W3TiSe8 in P-6m2 by GFN1-xTB (tight binding) → unit cell volume (12 atoms) 224.4 Å³